Simulation summary

Q: What does DFT (LDA) give for BPH$_5$Br in Cmc2$_1$?
A: The CBM effective mass is 1.51 mₑ.

Q: What does hybrid DFT (HSE06) give for AgCoI$_4$ in I-4?
A: The max abs(m) in Co atomic spheres is 2.54 Bohr magnetons.

Task: estimate the r2SCAN+rVV10 result for AgAuGa$_2$Te$_4$ in I-4.
Answer: Ag RMS displacement per axis at 0 K 0.053 Å, Au RMS displacement per axis at 0 K 0.050 Å, Ga RMS displacement per axis at 0 K 0.047 Å and Te RMS displacement per axis at 0 K 0.041 Å

Q: What does r2SCAN + SOC give for holes in Sr3Zr2O7 in I4/mmm?
A: The (S²σ/τ)_max at T = 300 K is 9.6 ×10¹⁰ W/(m K² s), the (S²σ/τ)_max at T = 600 K is 26 ×10¹⁰ W/(m K² s) and the (S²σ/τ)_max at T = 900 K is 36 ×10¹⁰ W/(m K² s).

Task: estimate the r2SCAN + SOC result for BaPaZnP3 in P21/m.
Answer: spin splitting ΔE$_{VB}$ 0.00 meV, α (VB spin splitting) 0.00 eV Å, spin splitting Δ$_{CB}$ 0.00 meV and coefficient α of the linear-in-k spin splitting in the conduction band 0.00 eV Å

Task: estimate the r2SCAN+rVV10 result for La$_2$BiO$_2$(103) deposited on Rb$_2$S(111) (remark: this method failed a lab check: work of separation).
Answer: work of separation W$_{sep}$ 0.409 J/m2

Q: What does r2SCAN+U+rVV10 give for LiTl2TiCl6 in C2/m?
A: The cell volume per atom is 24 Å^3/atom.

Q: What does HSE06 + SOC give for free carriers (electrons) in Ge$_2$Ta$_2$O$_7$ in Cmc2$_1$?
A: The Seebeck coefficient (1e+18 cm⁻³ doping, 900 K) is -644 μV/K, the Seebeck coefficient (1e+19 cm⁻³ doping, 900 K) is -446 μV/K, the Seebeck coefficient (1e+20 cm⁻³ doping, 900 K) is -252 μV/K and the Seebeck coefficient (1e+21 cm⁻³ doping, 900 K) is -96 μV/K.